DFT results

LaY2Pd (Cmcm) | r2SCAN | Bader volume averaged over La sites 32.7 Å3 | Bader volume averaged over Y sites 25.4 Å3 | Bader volume averaged over Pd sites 35.8 Å3
SrGe2 (strontium digermanide) (P6_3mc) | r2SCAN | Bader volume averaged over Sr sites 20.5 Å3 | Bader volume averaged over Ge sites 28.8 Å3
La3Mg3Ir2Pd (P-62m) | r2SCAN | Bader volume averaged over La sites 22.9 Å3 | Bader volume averaged over Mg sites 8.2 Å3 | Bader volume averaged over Ir sites 35.6 Å3 | Bader volume averaged over Pd sites 41.4 Å3
YMg7Ag5 (Imm2) | r2SCAN | Bader volume averaged over Y sites 20.1 Å3 | Bader volume averaged over Mg sites 9.7 Å3 | Bader volume averaged over Ag sites 34.7 Å3
Rb2LiRuF6 (Fm-3m) | r2SCAN | Bader volume averaged over Rb sites 21.7 Å3 | Bader volume averaged over Li sites 3.3 Å3 | Bader volume averaged over Ru sites 11.8 Å3 | Bader volume averaged over F sites 13.6 Å3
FeTa2S4 (P-3m1) | r2SCAN+rVV10 | Bader volume averaged over Fe sites 10.3 Å3 | Bader volume averaged over Ta sites 13.1 Å3 | Bader volume averaged over S sites 20.2 Å3
skutterudite Co2Sn3Se3 | r2SCAN | Bader volume averaged over Co sites 12.9 Å3 | Bader volume averaged over Sn sites 21.9 Å3 | Bader volume averaged over Se sites 24.7 Å3
FrNaHgTe2 (Cmme) | r2SCAN+rVV10 | Bader volume averaged over Fr sites 46.2 Å3 | Bader volume averaged over Na sites 10.8 Å3 | Bader volume averaged over Hg sites 33.2 Å3 | Bader volume averaged over Te sites 53.6 Å3
Hf3Ti2In3 (P63/mcm) | r2SCAN | Bader volume averaged over Hf sites 19.3 Å3 | Bader volume averaged over Ti sites 13.0 Å3 | Bader volume averaged over In sites 27.3 Å3
Nb6VAl (Cmmm) | r2SCAN | Bader volume averaged over Nb sites 18.0 Å3 | Bader volume averaged over V sites 13.9 Å3 | Bader volume averaged over Al sites 16.1 Å3
C8H15F6N2P (P21/m) | r2SCAN+rVV10 | Bader volume averaged over C sites 9.3 Å3 | Bader volume averaged over H sites 6.1 Å3 | Bader volume averaged over P sites 2.1 Å3 | Bader volume averaged over N sites 11.0 Å3 | Bader volume averaged over F sites 14.6 Å3
Sr2Pd3ZnSn4 (P-4m2) | r2SCAN | Bader volume averaged over Sr sites 19.8 Å3 | Bader volume averaged over Pd sites 24.6 Å3 | Bader volume averaged over Zn sites 18.6 Å3 | Bader volume averaged over Sn sites 25.4 Å3